r²SCAN predicts that the Ca-Au-Al compound Ca3Au2Al4 in C2/m, no. 12 has a colour parameter L* of 82, an a* of 0.00, a color parameter b* of 4 and a C* value in CIELAB color space of 4. r²SCAN gives Sc6Ru5Cu in Immm a colour parameter L* of 72, an a* of 1, a color parameter b* of 5 and a C* value in CIELAB color space of 5. r²SCAN predicts that Ag6Zn6Ga in P6/mmm has a colour parameter L* of 89, an a* of 2, a color parameter b* of 0.00 and a C* value in CIELAB color space of 2. r²SCAN gives Ti2Pd3Cu2 in C2/m a colour parameter L* of 79, an a* of -1, a color parameter b* of 2 and a C* value in CIELAB color space of 2. r²SCAN predicts that the Pu-Mn compound PuMn2 in R-3m, no. 166 has a colour parameter L* of 82, an a* of -1, a color parameter b* of 7 and a C* value in CIELAB color space of 7. r²SCAN predicts that Pt12Ga3Ge (platinum gallium germanide) in P4/mmm, no. 123 has a colour parameter L* of 84, an a* of -1, a color parameter b* of 0.00 and a C* value in CIELAB color space of 1. r²SCAN gives RhPtSb2 (rhodium platinum antimonide) in P-3m1, no. 164 a colour parameter L* of 81, an a* of -1, a color parameter b* of 12 and a C* value in CIELAB color space of 12. r²SCAN predicts that Hf6RuAs2 in P-62m has a colour parameter L* of 77, an a* of 3, a color parameter b* of 2 and a C* value in CIELAB color space of 4. r2SCAN+rVV10 gives La3SnS2 (lanthanum tin sulfide) in Immm, no. 71 a colour parameter L* of 65, an a* of -1, a color parameter b* of 1 and a C* value in CIELAB color space of 1. r²SCAN gives Y2CdGe2 (yttrium cadmium germanide) in P4/mbm, no. 127 a colour parameter L* of 76, an a* of -1, a color parameter b* of 0.00 and a C* value in CIELAB color space of 1. r²SCAN gives the Au-Al compound Au5Al3 in P4/mmm, no. 123 a colour parameter L* of 84, an a* of 1, a color parameter b* of 2 and a C* value in CIELAB color space of 3. r²SCAN predicts that Ni2CuSi4 (nickel copper silicide) in R-3m, no. 166 has a colour parameter L* of 76, an a* of -4, a color parameter b* of 1 and a C* value in CIELAB color space of 4. r²SCAN predicts that the Pd-Au-In compound Pd2AuIn2 in Cmc2_1, no. 36 has a colour parameter L* of 79, an a* of 5, a color parameter b* of 3 and a C* value in CIELAB color space of 6. r²SCAN predicts that HfTiAs2 in P-3m1 has a colour parameter L* of 69, an a* of 3, a color parameter b* of -1 and a C* value in CIELAB color space of 3. r²SCAN gives Ni5Si2P3 in Pbca, no. 61 a colour parameter L* of 78, an a* of 0.00, a color parameter b* of 4 and a C* value in CIELAB color space of 4. r²SCAN predicts that the U-Pu-Fe-Ru compound UPuFeRu in F-43m, no. 216 has a colour parameter L* of 86, an a* of -1, a color parameter b* of 3 and a C* value in CIELAB color space of 3. r²SCAN predicts that CaC2-type LuC2 in I4/mmm, no. 139 has a colour parameter L* of 97, an a* of -4, a color parameter b* of 11 and a C* value in CIELAB color space of 12. r²SCAN predicts that La2Y2In in R-3m has a colour parameter L* of 84, an a* of 1, a color parameter b* of 0.00 and a C* value in CIELAB color space of 1. r2SCAN+rVV10 predicts that ZrTe2 (zirconium telluride) in C2/m, no. 12 has a colour parameter L* of 73, an a* of 1, a color parameter b* of 11 and a C* value in CIELAB color space of 11. r²SCAN gives Ti2AgAl3 in R-3m a colour parameter L* of 77, an a* of 0.00, a color parameter b* of 6 and a C* value in CIELAB color space of 6. r²SCAN gives the Sr-Mg-Zn-Ga compound SrMgZn2Ga2 in P-3m1, no. 164 a colour parameter L* of 81, an a* of -1, a color parameter b* of -4 and a C* value in CIELAB color space of 4. r²SCAN gives Ca3Cu2Si3 (calcium copper silicide) in Cmcm, no. 63 a colour parameter L* of 76, an a* of -2, a color parameter b* of 6 and a C* value in CIELAB color space of 6. r²SCAN predicts that the La-Ag-In compound La3Ag2In9 in Immm, no. 71 has a colour parameter L* of 81, an a* of 0.00, a color parameter b* of 0.00 and a C* value in CIELAB color space of 0.00. r2SCAN+rVV10 predicts that Y4CuTe3 (yttrium copper telluride) in Cmmm, no. 65 has a colour parameter L* of 57, an a* of 8, a color parameter b* of -7 and a C* value in CIELAB color space of 11. r²SCAN gives Ti3PdAl2C (titanium palladium aluminum carbide) in Fd-3m, no. 227 a colour parameter L* of 74, an a* of 5, a color parameter b* of 3 and a C* value in CIELAB color space of 6. r²SCAN predicts that the Ti-Ru-Rh-Zn compound TiRuRhZn in P4mm, no. 99 has a colour parameter L* of 78, an a* of 1, a color parameter b* of -2 and a C* value in CIELAB color space of 2. r²SCAN predicts that the Tb-Ag-Sn compound TbAgSn in P6_3mc, no. 186 has a colour parameter L* of 79, an a* of 0.00, a color parameter b* of 8 and a C* value in CIELAB color space of 8. r²SCAN predicts that CaMg3Ge2 (calcium magnesium germanide) in C2/m, no. 12 has a colour parameter L* of 79, an a* of -2, a color parameter b* of 0.00 and a C* value in CIELAB color space of 2. r²SCAN predicts that the Ca-Pd-Pt-Sn compound Ca2PdPtSn4 in Amm2, no. 38 has a colour parameter L* of 77, an a* of -2, a color parameter b* of 0.00 and a C* value in CIELAB color space of 2. r²SCAN gives the Pd-Ag compound PdAg in Pmmn, no. 59 a colour parameter L* of 80, an a* of 0.00, a color parameter b* of 3 and a C* value in CIELAB color space of 3. r²SCAN predicts that the Ca-Au-Ga compound Ca8AuGa2 in C2/m, no. 12 has a colour parameter L* of 79, an a* of 0.00, a color parameter b* of -1 and a C* value in CIELAB color space of 1. r²SCAN predicts that the Sr-Pd-In compound Sr3Pd6In2 in Im-3m, no. 229 has a colour parameter L* of 76, an a* of 5, a color parameter b* of 8 and a C* value in CIELAB color space of 10.